Simulation summary

1. Sn8GeSi7 (space group P-4): HSE06 calculated minimum vertical band gap 0.743 eV
2. NbO (space group Pm-3m), (110) surface, 3.9 Å film: CHGNet 0.3.0 (machine-learned potential) E_surf 1.67 J m⁻²
3. Ba2YInSe5 (space group Cmc21): r²SCAN+rVV10 occupation n_4p per Se atom 5.0, Se 4p-band center vs. VBM (occupied states) -1.58 eV
4. LaRhPdAu (space group Pmmm): r2SCAN volume-specific absorption cross-section σ_abs/V of a small sphere in H₂O (400–700 nm) 9.4 μm²/μm³, volume-specific absorption cross-section σ_abs/V of a small sphere in H₂O (700–1350 nm) 4.6 μm²/μm³
5. BaAg2GaO4 (space group I222): r2SCAN volume per atom 14.9 Å³ per atom
6. CaYCuSi3 (space group Fmmm): r2SCAN reflectance dip wavelength 430 nm, dip reflectance 39 %
7. FeCo3Pt4 (space group Pmma): r2SCAN mean Bader effective charge Q_B of Fe 0.86 e, mean Bader effective charge Q_B of Co 0.55 e, mean Bader effective charge Q_B of Pt -0.63 e
8. SrBiRuO6 (space group P312): r2SCAN volume per atom 14.9 Å³ per atom
9. MgZnO2 (space group Pmc21), aluminum on the zinc site: HSE06 (remark: further charges may be stable) (+1/0) thermodynamic transition level above the valence band edge 3.77 eV, (+1/0) thermodynamic transition level below the conduction band edge 0.08 eV
10. InScSe2 (space group P4/mmm): PET-OMat-S (machine-learned potential) elastic stiffness constant C44 11.37 GPa, ν_H 0.343, polycrystalline longitudinal sound velocity 3.893 km s⁻¹, transverse wave speed c_T in a polycrystalline solid 1.905 km s⁻¹, Debye temperature from elastic wave velocities 220.6 K
11. BaBi2O4 (space group C2/m), at a pressure of 3 GPa: HSE06+D3(BJ) (remark: without LO-TO splitting) highest-frequency Γ mode without LO–TO splitting 690 cm-1
12. silica (space group C2/m): r²SCAN+rVV10 magnetic moment 0.00 μB/atom